Simulation summary

Crystal & Symmetry & Functional & R(450 nm) [%] & R(550 nm) [%] & R(633 nm) [%] & R(650 nm) [%] \\
\hline
cubic ordered W$_{0.5}$Mo$_{0.5}$Mn$_{2}$ & F$\bar{4}$3m & r2SCAN meta-GGA & 56 & 58 & 59 & 59 \\
orthorhombic Ga$_{5}$Au$_{4}$Y$_{2}$ & Fmmm & r2SCAN meta-GGA & 61 & 64 & 67 & 67 \\
orthorhombic PdLa$_{2}$Si$_{3}$ & Fmmm & r2SCAN meta-GGA & 43 & 45 & 47 & 48 \\
monoclinic AlCrPa & C2/m & r2SCAN meta-GGA & 54 & 58 & 57 & 58 \\